DFT results

formula  symmetry  theory  volume of the conventional unit cell [Å³]  number of atoms in the cell
LaLuO3  P-6m2  DFT-PBEsol  98.31  5